First-principles data

Hg2Cr2O8·H2O in No. 15 was studied in r²SCAN+rVV10, where its energy above the convex hull equals 1 meV atom⁻¹, its atomisation energy per atom equals 3.92 eV atom⁻¹, its crystallographic density D_x equals 5.74 g/cm3 and its energy of formation including the spin-orbit interaction equals -1.293 eV atom⁻¹. When HgCrO4(H2O)0.5 (alloy, monoclinic, C2/c) is measured, the density is 5.51 g/cm³.
Within r²SCAN+rVV10, Li2Ba2AsP in No. 187 is found to have an energy above the convex hull of 2 meV atom⁻¹, an atomisation energy per atom of 3.53 eV atom⁻¹ and a crystallographic density D_x of 4.17 g/cm3.